- Ti₂ON (R3̄m, rhombohedral): r2SCAN vF (rms) 5.68 10⁵ m/s, plasma energy along the a direction 7.14 eV, intraband plasma frequency for b-axis polarisation 7.14 eV, unscreened plasma frequency along c 2.61 eV
- ordered Ta₀.₅Nb₀.₅N (P6̄, hexagonal): r2SCAN vF (rms) 5.89 10⁵ m/s, plasma energy along the a direction 2.79 eV, intraband plasma frequency for b-axis polarisation 2.79 eV, unscreened plasma frequency along c 2.95 eV
- Sr₂Zn₃Ge (Cm, monoclinic): r2SCAN vF (rms) 4.78 10⁵ m/s, plasma energy along the a direction 2.72 eV, intraband plasma frequency for b-axis polarisation 3.93 eV, unscreened plasma frequency along c 2.97 eV
- WSi (P4/nmm): r2SCAN vF (rms) 5.92 10⁵ m/s, plasma energy along the a direction 3.44 eV, intraband plasma frequency for b-axis polarisation 3.44 eV, unscreened plasma frequency along c 3.40 eV
- Sc2BiTe (P63/mmc): r2SCAN vF (rms) 3.87 10⁵ m/s, plasma energy along the a direction 3.23 eV, intraband plasma frequency for b-axis polarisation 3.23 eV, unscreened plasma frequency along c 2.72 eV
- LaIrCu (Pnma): r2SCAN vF (rms) 3.90 10⁵ m/s, plasma energy along the a direction 2.28 eV, intraband plasma frequency for b-axis polarisation 2.77 eV, unscreened plasma frequency along c 2.74 eV